Computed values

formula, space group, system, lab value, theory, remark, result
orthorhombic ordered Hg0.75Cd0.25H, #71, -, -, r2SCAN+rVV10, -, NN H–H separation 0.75 Å; nearest-neighbour bond length d(Hg–Cd) 2.87 Å; NN Hg–Hg separation 3.26 Å
hexagonal Ni7Hf, #187, sheared by +3.6% between the [1-100] and [0001] axes, -, GGA-PBEsol, doubtful, magnetization M 0.15 μ_B/atom
a-HfSiO4, -, "Ce replacing Hf (Ce_Hf), mean of the individual site values", -, HSE, this method failed its lab check; a learned potential made the glass, (0/+) level relative to the valence band maximum 0.69 eV; (0/+) level's depth below the conduction band minimum 5.25 eV; (−/0) level relative to the valence band maximum 3.05 eV; (−/0) level's depth below the conduction band minimum 2.89 eV
rhombohedral CaCN2, #166, "Mg replacing Ca (Mg_Ca), growth conditions most conducive to defect formation", -, r2SCAN with HSE06 band edges, -, ΔEf(q = 0) with the Fermi energy at the VBM 0.24 eV; ΔEf(q = -2) with the Fermi energy at the VBM 10.74 eV
Ag6AlSb, P4/mmm, -, -, r²SCAN, -, Bader partial charge averaged over Ag sites -0.16 e; Bader partial charge averaged over Al sites 1.03 e; Bader partial charge averaged over Sb sites -0.07 e
V5Mo4Mn, P4/mmm, -, -, r²SCAN, -, enthalpy of formation -0.13 eV atom⁻¹
orthorhombic TaHfP2, #44, (013) surface plane, -, r²SCAN, -, surface energy 1.91 J m-2
orthorhombic Nb3KO8, #63, using the r²SCAN-relaxed structure, "optical gap = 3.06 eV (solid-state synthesis, photocatalyst powder)", HISS, -, calculated band gap 4.91 eV